First-principles data

r2SCAN+D4 gives monoclinic GeI₂Br (C2/m) a volume of the conventional unit cell (Z = 4) of 663.7 Å³. DFT-r2SCAN gives Pt4Cu5 (I4/mmm) a volume of the conventional unit cell of 238.1 Å³ and a number of formula units Z of 2. PET-OMat-S (machine-learned potential) gives cubic AlB₃P₄ (P4̄3m) a volume of the conventional unit cell of 111.9 Å³ and a number of atoms in the cell of 8. PET-OMAD-S (machine-learned potential) gives tetragonal LaRu₂Ge₂ (I4/mmm) a volume of the conventional unit cell (Z = 2) of 183.4 Å³ and a volume per atom of 18.34 Å³. vdW-DF-cx predicts that trigonal platinum ditelluride (P3̄m1) has a volume of the conventional unit cell of 75.56 Å³ and a number of atoms in the cell of 3. HSE12s+SOC predicts that rhombohedral Pd₂NiGe₄ (R3̄m) has a volume of the conventional unit cell (hexagonal axes, 21 atoms) of 340.6 Å³. r2SCAN+D3(BJ)-ATM gives cubic Ba₂RuZnO₆ (Fm3̄m) (remark: not the ground state) a volume of the conventional unit cell of 521.4 Å³ and a number of atoms in the cell of 40. DFT-r2SCAN gives monoclinic SnPb₃O₈ (Pm) a volume of the conventional unit cell (12 atoms) of 154.6 Å³. DFT-HSE06 predicts that CsTlCu2BrCl3 (P1) (remark: doubtful: it relaxed to a cell whose proportions differ from the given one's by over 8%) has a volume of the conventional unit cell (Z = 1) of 275.6 Å³ and a volume per atom of 34.44 Å³. DFT-HSE06 gives MgCd3Zn2Se6 (P3m1) a volume of the conventional unit cell (12 atoms) of 319.1 Å³. DFT-PBE predicts that CSi3 (P-3m1) has a volume of the conventional unit cell (Z = 2) of 118.7 Å³ and a volume per atom of 14.84 Å³. PET-OMat-S (machine-learned potential) predicts that orthorhombic Sc₃InAlN₅ (Imm2) has a volume of the conventional unit cell of 225.3 Å³, a number of formula units Z of 2 and a volume per atom of 11.26 Å³. DFT (LDA) gives orthorhombic SnPbSi₂O₈ (Cmm2) a volume of the conventional unit cell of 244.6 Å³ and a number of formula units Z of 2. r2SCAN+U gives orthorhombic ZrVO₃ (Pnma) a volume of the conventional unit cell of 217.6 Å³ and a number of atoms in the cell of 20. r2SCAN+U+rVV10 predicts that triclinic CoNbCl₆ (P1) has a volume of the conventional unit cell (Z = 1) of 192.6 Å³ and a volume per atom of 24.08 Å³. DFT-r2SCAN gives La3YbO4Se3 (Amm2) a volume of the conventional unit cell of 446.2 Å³ and a number of atoms in the cell of 22. DFT-r2SCAN gives monoclinic Y₂HfO₅ (C2/c) a volume of the conventional unit cell (Z = 4) of 435.5 Å³ and a volume per atom of 13.61 Å³. DFT-r2SCAN predicts that tetragonal W₂CoRh (I4/mmm) has a volume of the conventional unit cell of 111.0 Å³ and a number of formula units Z of 2. DFT-PBEsol gives orthorhombic HfWO₅ (Pmc2₁) a volume of the conventional unit cell (14 atoms) of 268.2 Å³. DFT-PBEsol predicts that orthorhombic SnSi₃O₈ (Imm2) has a volume of the conventional unit cell of 429.2 Å³ and a number of atoms in the cell of 48. DFT-r2SCAN predicts that cubic baria (F4̄3m) has a volume of the conventional unit cell of 208.0 Å³ and a number of atoms in the cell of 8. DFT-PBEsol gives trigonal TaMo₂N₃ (P3̄m1) a volume of the conventional unit cell (Z = 2) of 120.7 Å³. DFT-PBEsol predicts that monoclinic Sn₃HfO₈ (P2) has a volume of the conventional unit cell of 143.9 Å³ and a number of formula units Z of 1. HISS predicts that orthorhombic NbAuLi (Cmme) has a volume of the conventional unit cell of 203.6 Å³ and a number of formula units Z of 4.